DFT results

According to DFT (r2SCAN), Ag2Ta3TeS6 (Amm2) has a magnetic moment per formula unit of 0.00 μB.
At the DFT (r2SCAN) level, HgMnS2 (Pna21, No. 33) shows a magnetic moment per formula unit of 0.00 μB.
At the r2SCAN+rVV10 level, 1T-SiTe2 (P-3m1, No. 164) shows a magnetic moment per formula unit of 0.00 μB.
At the r2SCAN+rVV10 level, Ag2HgGeTe2S2 (C2, No. 5) shows a magnetic moment per formula unit of 0.00 μB.
According to DFT (r2SCAN), shandite-type Pd3Pb2S2 has a magnetic moment per formula unit of 0.00 μB.
According to DFT (r2SCAN), Sr3P4 (Fdd2, No. 43) has a magnetic moment per formula unit of 0.00 μB.
According to DFT (r2SCAN), MgB12 (Fm-3m) has a magnetic moment per formula unit of 0.00 μB.
At the DFT (PBE) level, ErRuSi (Pnma, No. 62) (remark: 4f moments left out) shows a magnetic moment per formula unit of 0.00 μB.
According to WC, LaBiRuAlO6 (R3, No. 146) (remark: another spin order may be lower) has a magnetic moment per formula unit of 0.99 μB.
According to DFT (PBE), NdPtSi (I41md, No. 109) (remark: 4f moments left out) has a magnetic moment per formula unit of 0.00 μB.
At the r2SCAN+U level, Sc2V2O7 (C2/m) (remark: the magnetic order is undecided) shows a magnetic moment per formula unit of 2.00 μB.
According to AM05, MnCuPtAu (Pmmm) has a magnetic moment per formula unit of 0.00 μB.
At the r2SCAN+U level, CuCrTiO4 (C2/m, No. 12) shows a magnetic moment per formula unit of 0.00 μB.
According to DFT (r2SCAN), ScTa3O9 (C2/c, No. 15) has a magnetic moment per formula unit of 0.00 μB.
According to DFT (r2SCAN), Ra6Pt2Se (C2/m) has a magnetic moment per formula unit of 0.00 μB.
According to r2SCAN+rVV10, TlAg3F6 (P21/c, No. 14) has a magnetic moment per formula unit of 0.00 μB.
According to PBEsol0, spinel Ni2GeO4 (remark: other calculations of this phase find no net moment) has a magnetic moment per formula unit of 4.00 μB.
According to r2SCAN+rVV10, Rb3NbTeS3 (P1, No. 1) has a magnetic moment per formula unit of 0.00 μB.
According to AM05, Mn2V3Pt2Ni3 (P4/mmm, No. 123) (remark: another spin order may be lower) has a magnetic moment per formula unit of 7.25 μB.
At the DFT (PBEsol) level, Co2ZnAs (Fm-3m, No. 225) (remark: another spin order may be lower) shows a magnetic moment per formula unit of 1.3 μB.
According to r2SCAN+U, Ac2FeAlO6 (R32, No. 155) has a magnetic moment per formula unit of 0.00 μB.
According to DFT (r2SCAN), Lu3SeS2 (P-3m1, No. 164) has a magnetic moment per formula unit of 0.00 μB.
According to r2SCAN+rVV10, Hg3Au2S4 (I222, No. 23) has a magnetic moment per formula unit of 0.00 μB.
At the DFT (PBEsol) level, Co4RuNiAl2 (Cmmm, No. 65) (remark: another spin order may be lower) shows a magnetic moment per formula unit of 3.31 μB.